NiMoTi2 (P4/mmm, No. 123)
functional: r2SCAN+SOC
unit cell volume (Z = 1): 58.28 Å³

Ni7Pt5 (C2/m, No. 12)
functional: DFT (PBEsol)
unit cell volume (Z = 2): 300.8 Å³
volume per atom: 12.53 Å³

Cr2AgTe4 (Fd-3m, No. 227)
functional: r2SCAN+rVV10
unit cell volume: 1490 Å³
number of atoms in the cell: 56
volume per atom: 26.61 Å³

Ti4SbAs2P (P-3m1)
functional: r2SCAN meta-GGA
unit cell volume: 143.6 Å³
number of formula units Z: 1

Mg3Au4Co (I4/mmm, No. 139)
functional: BEEF-vdW
unit cell volume: 279.5 Å³
number of formula units Z: 2

In4S5Te (C2/m, No. 12)
functional: MACE-MPA-0 (machine-learned potential)
unit cell volume: 509.9 Å³
number of atoms in the cell: 20

AuRuP (F-43m, No. 216)
functional: DFT (PBEsol)
unit cell volume (12 atoms): 183.8 Å³

LiGaSi2N4 (I-4)
functional: r2SCAN meta-GGA
unit cell volume: 157.1 Å³
number of atoms in the cell: 16

HfN (P63/mmc, No. 194)
functional: r2SCAN meta-GGA
remark: doubtful: two programs disagree under PBEsol
unit cell volume: 46.03 Å³
number of atoms in the cell: 4

GeZrO3 (Pm-3m, No. 221)
functional: SevenNet-0 (machine-learned potential)
unit cell volume: 70.87 Å³
number of atoms in the cell: 5
volume per atom: 14.17 Å³

Al4Cu2Fe (I4/mmm, No. 139)
functional: HSE06 hybrid DFT
unit cell volume: 193.0 Å³
number of formula units Z: 2

IrAgCo4Ti2 (P4/mmm, No. 123)
functional: DFT (PBEsol)
unit cell volume (8 atoms): 98.88 Å³
volume per atom: 12.36 Å³

NbTaNa2O6 (Pm, No. 6)
functional: MACE-MPA-0 (machine-learned potential)
unit cell volume: 129.0 Å³
number of formula units Z: 1

HfTi2Cu4Si4 (Imm2)
functional: r2SCAN meta-GGA
unit cell volume: 305.6 Å³
number of atoms in the cell: 22

B8 MgTe
functional: M06-SX
unit cell volume: 103.7 Å³
number of atoms in the cell: 4

ErRbTe4 (P4/nbm, No. 125)
functional: r2SCAN+rVV10
unit cell volume (12 atoms): 414.2 Å³

AlAuSr2 (R3m, No. 160)
functional: MS-PBEl
unit cell volume (hexagonal axes, 12 atoms): 439.3 Å³

ZnNa3B5O10 (P21/c, No. 14)
functional: r2SCAN meta-GGA
unit cell volume: 852.0 Å³
number of atoms in the cell: 76

PbGa2Te4 (Cccm)
functional: PET-OMat-S (machine-learned potential)
unit cell volume: 931.4 Å³
number of atoms in the cell: 28

NiPdSi2 (Pmc21, No. 26)
functional: DFT (PBEsol)
unit cell volume: 105.4 Å³
number of atoms in the cell: 8

Bi2GeTe4 (R-3m, No. 166)
functional: r2SCAN meta-GGA
unit cell volume (hexagonal axes): 707.1 Å³
number of atoms in the cell: 21

HgAg2Cl2Br2 (C2, No. 5)
functional: Hartree-Fock
remark: doubtful: it relaxed to a cell whose proportions differ from the given one's by over 8%
unit cell volume: 556.0 Å³
number of atoms in the cell: 14

EuVSe4 (I41/amd)
functional: SevenNet-0 (machine-learned potential)
unit cell volume: 745.2 Å³
number of formula units Z: 4

γ′-Co3Nb
functional: DFT (PBEsol)
unit cell volume: 46.28 Å³
number of atoms in the cell: 4
volume per atom: 11.57 Å³